Computed values

Q: What does MACE-MPA-0 (machine-learned potential) give for tetragonal Ca2HfRuO6 (I4/m, #87)?
A: The unit cell volume is 250.5 Å³ and the number of atoms in the cell is 20.

Q: What does PET-MAD-S 1.6 (machine-learned potential) give for ScTiMo4 (F-43m)?
A: The unit cell volume (Z = 4) is 418.4 Å³.

Task: estimate the r²SCAN+U result for hexagonal BaSr3Mn4O12 (P-6m2, #187).
Answer: unit cell volume (20 atoms) 239.2 Å³

Task: estimate the r2SCAN meta-GGA result for tetragonal PbBiO2Br (I4mm, #107).
Answer: unit cell volume 207.3 Å³, number of atoms in the cell 10 and volume per atom 20.73 Å³

Q: What does DFT (PBEsol) give for hexagonal Li2AgP (P63/mmc, #194)?
A: The unit cell volume is 120.8 Å³ and the number of formula units Z is 2.

Q: What does r2SCAN meta-GGA give for monoclinic BaSb3 (P21/c, #14)?
A: The unit cell volume (16 atoms) is 597.8 Å³.

Task: estimate the PET-OMAD-S (machine-learned potential) result for tetragonal ScAl2N3 (I-4m2, #119).
Answer: unit cell volume 139.7 Å³, number of atoms in the cell 12 and volume per atom 11.64 Å³

Task: estimate the r²SCAN+rVV10 result for triclinic C6H5O7PSSn2 (P-1, #2).
Answer: unit cell volume (Z = 2) 547.8 Å³ and volume per atom 12.45 Å³

Task: estimate the r²SCAN+D3(BJ) result for monoclinic C3BrN (P21/m, #11).
Answer: unit cell volume (Z = 2) 184.5 Å³

Q: What does r2SCAN meta-GGA give for orthorhombic Mn2Pd3 (Cmcm, #63)?
A: The unit cell volume (Z = 4) is 296.0 Å³.

Task: estimate the MEAM (force field) result for B19 MoPt.
Answer: unit cell volume (Z = 2) 59.22 Å³ and volume per atom 14.81 Å³

Q: What does RPBE give for rock-salt CoO?
A: The unit cell volume (8 atoms) is 79.20 Å³ and the volume per atom is 9.900 Å³.

Q: What does MACE-MPA-0 (machine-learned potential) give for tetragonal Rh4Ni (I4/m, #87)?
A: The unit cell volume (Z = 2) is 136.5 Å³.

Task: estimate the rigid-ion Morse (force field) result for tetragonal rutile SnO2.
Answer: unit cell volume 71.80 Å³ and number of formula units Z 2

Task: estimate the DFT (PBEsol) result for IrNi2Ge4 (R-3m).
Answer: unit cell volume (hexagonal axes) 314.5 Å³, number of atoms in the cell 21 and volume per atom 14.98 Å³

Task: estimate the MS-PBEl result for orthorhombic NbW3Si8 (Pmmm, #47).
Answer: unit cell volume (12 atoms) 164.5 Å³

Q: What does DFT (PBEsol) give for rhombohedral In3AlN4 (R3m, #160)?
A: The unit cell volume (hexagonal axes) is 341.0 Å³ and the number of formula units Z is 3.

Task: estimate the GFN1-xTB (tight binding) result for tetragonal Sn2Si5C (I-4, #82).
Answer: unit cell volume 323.9 Å³ and number of atoms in the cell 16

Task: estimate the vdW-DF-C09 result for monoclinic TaVO5 (Pm, #6).
Answer: unit cell volume 85.05 Å³ and number of formula units Z 1

Q: What does r2SCAN meta-GGA give for cubic RbVBr6 (F-43m, #216)?
A: The unit cell volume (32 atoms) is 1119 Å³.

Task: estimate the PET-OMAD-S+D3(BJ) (machine-learned potential) result for orthorhombic Ag2GeSTe2 (Cmc21, #36).
Answer: unit cell volume 614.3 Å³ and number of atoms in the cell 24

Q: What does DFT (PBEsol) give for Ta2PdSi2 (P4/mbm)?
A: The unit cell volume is 148.9 Å³ and the number of formula units Z is 2.

Q: What does r²SCAN+U give for triclinic Fe2CrSbO6 (P1, #1)?
A: The unit cell volume is 109.9 Å³, the number of atoms in the cell is 10 and the volume per atom is 10.99 Å³.

Q: What does HSE06+D3 give for orthorhombic C4H11NO2S (Pmn21, #31) (remark: doubtful: two programs disagree under rVV10)?
A: The unit cell volume (38 atoms) is 323.4 Å³ and the volume per atom is 8.509 Å³.